| Formula | Symmetry | System | Theory | Remark | Result |
|---|---|---|---|---|---|
| Ti5Si | Cmmm | - | r2SCAN | - | shear modulus 59.3 GPa; Young's modulus 153 GPa; Poisson ratio 0.29; density 4.56 g/cm³; hydrostatic bulk modulus 121 GPa; universal anisotropy index 0.82 |
| SrCaAl2 | Amm2 | - | r2SCAN | - | nearest neighbours (Al–Al) 2.64 Å; nearest neighbours (Ca–Al) 3.29 Å; nearest neighbours (Sr–Al) 3.42 Å |
| Ba2MgO3 | P-3m1 | - | rigid-ion Morse (force field) | - | lowest optical phonon at the zone centre (negative if imaginary) -60.49 cm⁻¹ |
| Mg2HgI6 | C2/m | - | r²SCAN+rVV10 | without LO-TO splitting | highest zone-center phonon 239 cm⁻¹ |
| ErCu4Al8 | I4/mmm | - | r2SCAN | - | mean Bader basin volume (Er) 16.2 Å³; mean Bader basin volume (Cu) 18.5 Å³; mean Bader basin volume (Al) 12.9 Å³ |
| MgCu2Zn | P4/mmm | - | r2SCAN | - | formation energy -0.09 eV per atom |
| AgInGa4Te8 | C2 | at 600 K | r²SCAN+rVV10 | - | cubic forces at classical thermal displacements percent of harmonic 28; four phonon percent of heat carrying phonons scattering 21; tunnelling percent of conductivity 9 |
| Cs2PdH2 | I4/mmm | - | PBEsol | - | hole mass (harmonic mean over directions) 0.988 m_e; elastic constant C11 25.95 GPa; elastic constant C12 13.18 GPa; elastic constant C13 4.74 GPa; elastic constant C33 31.65 GPa |
| CaAs2O6 | P-31m | electrons as charge carriers | r²SCAN+SOC | - | Seebeck coefficient at 300 K (doping 1e+18 per cm³) -401 μV/K; Seebeck coefficient at 300 K (doping 1e+19 per cm³) -210 μV/K; Seebeck coefficient at 300 K (doping 1e+20 per cm³) -68 μV/K |
| CuAlGeSe4 | I-4 | - | AMSET (on r²SCAN's bands) | - | mobility of electrons in the cell 117.7 cm²/(V s); mobility of holes in the cell 50.6 cm²/(V s) |
| 1:2 ordered perovskite barium magnesium niobate | - | - | r2SCAN | - | mean on site force constant (Ba) 113 N/m; mean on site force constant (Mg) 140 N/m; mean on site force constant (Nb) 472 N/m; mean on site force constant (O) 176 N/m |
| a-Si31Te51S18 | - | - | r²SCAN with HSE06's shift | a learned potential made the glass; this method failed a lab check: Tauc gap, between like materials | theoretical Tauc gap 1.214 eV |
| Ni3Pt4Sb | I4/mmm | - | r2SCAN | - | states at the Fermi level per eV per atom of its element (Ni 3d) 1.35; states at the Fermi level per eV per atom of its element (Pt 5d) 0.60; states at the Fermi level per eV per atom of its element (Sb 5s) 0.050; states at the Fermi level per eV per atom of its element (Sb 5p) 0.22 |
| amorphous 24Y2O3–21Al2O3–55SiO2 (mol%) | - | - | r²SCAN+rVV10 | a learned potential made the glass | density 3.51 g/cm³ |
| K3NdDy2Se6 | C2/m | - | r²SCAN+rVV10 | - | hole mass (along a) 0.51 m_e; hole mass (along b) 0.51 m_e; hole mass (normal to the ab plane) 2.9 m_e |
| Ca2NbPt3Si4 | P-4m2 | - | r2SCAN | - | states at the Fermi level 0.40 per eV per atom |
| Ti2ZnN MAX phase | - | (20-21) face | r2SCAN | - | surface energy 1.93 J/m² |
| Sc3CrO6 | R-3 | - | r²SCAN+rVV10 | without LO-TO splitting | highest zone-center phonon 703 cm⁻¹ |
| Cu3Zn4Al | C2/m | - | r2SCAN | - | field gradient Vzz (Al) 0.32 ×10²¹ V/m²; field gradient's asymmetry (Al) 0.21; quadrupole coupling size (Al) 1.15 MHz; highest NQR line (Al) 0.341 MHz |
| AgIn(SeO4)2 | C2/m | holes | HSE06+SOC | The holes are so heavy that they may hop rather than move in bands, which the calculation assumes | Seebeck coefficient at 900 K (doping 1e+18 per cm³) 807 μV/K; Seebeck coefficient at 900 K (doping 1e+19 per cm³) 609 μV/K; Seebeck coefficient at 900 K (doping 1e+20 per cm³) 410 μV/K; Seebeck coefficient at 900 K (doping 1e+21 per cm³) 208 μV/K |
| Ba2AuSi | Cmcm | - | r2SCAN | - | states at the Fermi level 0.60 per eV per atom |
| La4Ni3Ga | Pmm2 | - | r2SCAN | - | plasma frequency 2.81 eV; rms Fermi velocity 3.04 ×10⁵ m/s; resistivity times mean free path 20.8 ×10⁻¹⁶ Ω m²; lowest plasma frequency 2.10 eV; highest plasma frequency 3.31 eV; resistivity times mean free path along best axis 15.5 ×10⁻¹⁶ Ω m² |
| orthorhombic silver aluminate | - | (010) face, terminated by O over AgAl | r2SCAN | - | filled surface states above valence top 0.41 eV; tensile surface stress averaged over directions -0.2 N/m |
| Zr3Ta4 | I4/mmm | - | r2SCAN | - | theoretical band gap 0.00 eV |